Lu5 O1 Si3 (I4/mcm)
functional: r2SCAN
nearest-neighbour Lu–O distance: 2.15 Å
nearest-neighbour Lu–Si distance: 2.87 Å

Ir1 Rh1 Ru1 Ta1 (Pmmm)
functional: r2SCAN
volume-normalized absorption cross section of a small nanosphere in water (400–700 nm): 6.7 μm²/μm³
volume-normalized absorption cross section of a small nanosphere in water (700–1350 nm): 4.5 μm²/μm³

O6 Sn1 Sr1 Te1 (P312), Sb-for-Te substitution
functional: r²SCAN with HSE06 band edges
remark: further charges may be stable
acceptor ionization energy (0/-): 1.76 eV
transition level ε(0/-) measured down from the CBM: 2.84 eV

Ge3 La6 S2 Te1 (C2/m)
functional: r²SCAN+rVV10
450 nm reflectance: 34 %
550 nm reflectance: 30 %
633 nm reflectance: 32 %
650 nm reflectance: 33 %

Hg6 Mg2 S5 Se3 (P3m1), under biaxial strain of -1.2% in the (11-20) plane
functional: r2SCAN
(11-20) out-of-plane strain: 1.425 %

Br7 K1 (Cmcm)
functional: r²SCAN+rVV10 shifted to the HSE06 gap
zero-frequency electronic refractive index: 2.12
electronic contribution to the dielectric constant: 4.49
optical constant n at 589 nm: 2.40
static electronic birefringence: 0.868
Δn(589 nm): 1.000
direct absorption onset at α = 1 μm⁻¹: 2.18 eV

beta-CoGa
functional: N12-SX
N(E) within ~0.2 eV of E_F: 0.260 states/eV per atom
Fermi velocity averaged over the Fermi surface: 4.154 10⁵ m/s

S4 Se1 Sn5 (R-3m)
functional: PBEsol
wavenumber of the lowest-lying optical phonon at the Brillouin zone centre (negative if imaginary): 19.99 cm⁻¹

AgNiGaF6 (P-31c)
functional: r²SCAN+U
specific heat at constant volume at 298 K: 0.542 J/g·K

half-Heusler zirconium nickel stannide, In-for-Sn substitution
functional: r²SCAN with HSE06 band edges
acceptor ionization energy (0/-): 0.03 eV
transition level ε(0/-) measured down from the CBM: 0.55 eV

TiN (P63/mmc)
functional: r2SCAN
Im ε_inter at ħω = 0.5 eV: 9.1
Im ε_inter at ħω = 0.75 eV: 12
Im ε_inter at ħω = 1 eV: 11
Im ε_inter at ħω = 1.25 eV: 24
Im ε_inter at ħω = 1.5 eV: 14
Im ε_inter at ħω = 2 eV: 12

Er1 Rb3 Sc2 Se6 (C2/m)
functional: r²SCAN+rVV10 shifted to the HSE06 gap
remark: 4f levels left out
computed excess of the optical onset over the energy gap: 0.76 eV
direct absorption onset at α = 10 μm⁻¹: 3.29 eV
direct absorption coefficient at 589 nm: 0.00 per μm
ideal solar cell efficiency η (thickness L = 0.5 μm, direct absorption): 2.2 %

calcium metatantalate (C2/m), (001) facet, terminated by a half-occupied layer of Ca, with O beneath
functional: r2SCAN
displacement of surface calcium atoms away from the middle of the slab: -0.41 Å

Se3 Te1 Zn4 (R3m)
functional: HSEsol
computed direct band gap: 1.40 eV
computed E_gap with SO coupling: 1.10 eV
mass density: 5.48 g cm⁻³
formation energy with respect to competing phases: 22 meV per atom

Ag1 Er1 Pb1 (P-62m), conduction-band electrons
functional: r²SCAN with spin–orbit coupling
remark: The undoped crystal's own electrons and holes change the coefficient by 10 μV/K or more up to 10²⁰ per cm³ at 300 K, up to 10²¹ at 600 K and up to 10²¹ at 900 K, and the second set's often at heavier doping and lower temperature too. Those values hang on the overlap, and on giving electrons and holes the same relaxation time. r2SCAN can close a real gap. In the DFT code and without spin-orbit coupling, HSE06 gives these bands no gap
thermopower at 900 K for a doping level of 1e+18 cm⁻³: -4 μV/K
thermopower at 900 K for a doping level of 1e+19 cm⁻³: -4 μV/K
thermopower at 900 K for a doping level of 1e+20 cm⁻³: -9 μV/K
thermopower at 900 K for a doping level of 1e+21 cm⁻³: -27 μV/K

F2 O1 Ru1 (Immm)
functional: r²SCAN+rVV10
principal EFG component V_zz at the Ru site: -10.9 ×10²¹ V/m²
EFG asymmetry parameter η at the Ru site: 0.20
magnitude of the Ru quadrupole coupling constant: 122 MHz
Ru NQR frequency ν_NQR (highest line): 36.2 MHz
principal EFG component V_zz at the O site: 2.93 ×10²¹ V/m²
EFG asymmetry parameter η at the O site: 0.03

As2 B4 P1 Sb1 (Cm), (010) facet, slab thickness = 8.5 Å
functional: HISS+SOC
computed E_g (direct): 1.796 eV

Hf2Pd2InBi (I-42d)
functional: HSE06 with spin–orbit coupling
undoped conductivity σ divided by scattering time τ at 300 K: 0.00042 ×10¹⁸ per Ω m s
undoped conductivity σ divided by scattering time τ at 600 K: 0.12 ×10¹⁸ per Ω m s
undoped conductivity σ divided by scattering time τ at 900 K: 0.97 ×10¹⁸ per Ω m s

GaAl3SbAs3 (R3m)
functional: HSE06
computed E_g (direct): 1.389 eV

pentabismuth heptaoxide nitrate (P21/c)
functional: r2SCAN
shear modulus: 20.9 GPa
Young's modulus of elasticity: 52.3 GPa
Poisson ratio (ν): 0.25
mass density: 7.60 g cm⁻³
bulk modulus: 34.8 GPa
universal anisotropy: 0.31

As2 Mn1 O8 Sr1 (C2/m)
functional: r²SCAN+U
remark: without LO-TO splitting
highest optical phonon frequency at Γ: 922 cm⁻¹

Au1 Ge1 Li1 Zn2 (I4mm)
functional: PBEsol
E_f: -0.2 eV per atom

Al10 La1 Ru2 (Cmcm)
functional: r2SCAN
magnitude of the Ru quadrupole coupling constant: 30.6 MHz
Ru NQR frequency ν_NQR (highest line): 8.82 MHz

tetragonal chalcocite (dicopper sulfide), As-for-S substitution, at the chemical potential limit most favorable to the defect
functional: r²SCAN with HSE06 band edges
remark: further charges may be stable
midgap formation energy: 0.80 eV

α-Bi2O3 (P21/c), Cl on O's site, site 4e at 0.27 0.55 0.37
functional: HSE06
transition level ε(+/-) measured from the VBM: 2.76 eV
transition level ε(+/-) measured down from the CBM: 0.61 eV

Al1 Ca2 Ge1 P1 (P21/m)
functional: r2SCAN
rms atomic displacement of calcium per Cartesian direction at 298 K: 0.118 Å
rms atomic displacement of aluminum per Cartesian direction at 298 K: 0.102 Å
rms atomic displacement of germanium per Cartesian direction at 298 K: 0.100 Å
rms atomic displacement of phosphorus per Cartesian direction at 298 K: 0.110 Å

C3H6CrN2O6 (P21/m), under biaxial strain of -2.25% in the (001) plane
functional: optB86b-vdW
computed band gap: 1.3 eV

YCuS2 (Pnma)
functional: r2SCAN
mean vibrational wavenumber of the Y sublattice: 143 cm⁻¹
mean vibrational wavenumber of the Cu sublattice: 101 cm⁻¹
mean vibrational wavenumber of the S sublattice: 244 cm⁻¹

molybdenum dinitride (P-6m2)
functional: r²SCAN with spin–orbit coupling
remark: The undoped crystal's own electrons and holes change the coefficient by 10 μV/K or more up to 10¹⁸ per cm³ at 900 K, and the second set's often at heavier doping and lower temperature too. Those values hang on the gap, and on giving electrons and holes the same relaxation time. r2SCAN usually makes a gap too narrow. HSE06 gives these bands a gap of 1.17 eV
intrinsic Seebeck coefficient along the a axis at 600 K: 25 μV/K
intrinsic Seebeck coefficient along the a axis at 900 K: 36 μV/K
S_c (undoped, 600 K): 509 μV/K
S_c (undoped, 900 K): 323 μV/K

Co3 Ni1 Si8 (Pm-3m)
functional: r2SCAN
bulk modulus K: 195 GPa

Ba2PtCu (R3m)
functional: PBEsol with spin–orbit coupling
plasma energy ħω_p: 3.1 eV
RMS Fermi speed: 0.35 ×10⁶ m/s
D(E_F) including both spins: 1.04 per eV per atom
total e–ph coupling constant: 0.35
electron-phonon coupling parameter for transport: 0.36
energy below which phonons contribute 50% of the transport coupling constant λ_tr: 7.8 meV

Pd1 Rh1 V1 (Cmcm)
functional: r2SCAN
principal EFG component V_zz at the Pd site: 6.55 ×10²¹ V/m²
EFG asymmetry parameter η at the Pd site: 0.39
magnitude of the Pd quadrupole coupling constant: 105 MHz
Pd NQR frequency ν_NQR (highest line): 30.5 MHz